First-principles data

r²SCAN+rVV10 predicts that rhombohedral RbLaIn2Br6 in R3 has a ΔE(VB1–VB2) of 0.28 eV.